According to PBE0, a substitutional lanthanum impurity at the hafnium site neighboring a substitutional scandium impurity at the hafnium site in HZO in Pc, #7 (an ordered alloy) (remark: the host may rearrange around La_Hf–Sc_Hf(+1); the host may rearrange around La_Hf–Sc_Hf(0)) has a transition level above valence band (+1/0) of 0.90 eV.